Simulation summary

A neutral W vacancy defect (VW) in TaWMoP$_3$ [R3] (24-atom simulation cell, with respect to the elemental phases) was studied in DFT (r2SCAN), where its formation energy E$_f$ equals 1.7 eV.